First-principles data

Ni2In-type MnFeGe in P63/mmc by PBEsol+DMFT => largest paramagnetic-state d-shell local moment at long times 3.174 μ_B, maximum short-time (τ = 0) d-shell moment 3.408 μ_B
Ca₃Sn₂PbTe₆ in C2/m, No. 12, (001) biaxial strain, ε_∥ = +1%, ε_⊥ = 0 by r²SCAN => strain energy 2.138 meV per atom, average in-plane stress (tensile positive) 1.002 GPa